Simulation summary

1. LiBiBaSSe₂ (Cmcm, orthorhombic): HSE06 hybrid DFT theoretical band gap 2.0 eV
2. NP-SnPdLa: r2SCAN meta-GGA plasma frequency 2.78 eV, rms Fermi velocity 2.95 ×10⁵ m/s, resistivity times mean free path 20.6 ×10⁻¹⁶ Ω m², lowest plasma frequency 2.57 eV, highest plasma frequency 3.12 eV, resistivity times mean free path along best axis 14.8 ×10⁻¹⁶ Ω m²